DFT results

At the r2SCAN meta-GGA level, AgCa11Sr4O16 in I4/mmm shows a magnetic moment per formula unit of 0.00 μB. According to MGGAC, Cu2CoCrO4 in C2/m (remark: doubtful: the run may have ended in a false, metastable or unconverged electronic or spin state; another spin order may be lower) has a total magnetic moment of 2.0 μB/formula unit. At the r2SCAN meta-GGA level, Rh6Mn4TiHf in C2/m shows a net magnetic moment of 18.29 μB/formula unit. According to r2SCAN+rVV10, SnCd4LiNa7Ge3S16 in P1 has a net magnetic moment of 0.00 μB/formula unit. According to OFR2, PdFeS2 in P-6m2 (remark: another spin order may be lower) has a total magnetic moment of 1.79 μB/formula unit. At the r2SCAN meta-GGA level, HfZrMnSi2 in C2/m shows a magnetic moment per formula unit of 0.00 μB. According to r2SCAN meta-GGA, CaFeSiN3 in Cc has a magnetic moment of 0.00 μB/formula unit. According to r2SCAN meta-GGA, WCr4 in I4/m has a total spin moment per formula unit of 0.00 μB.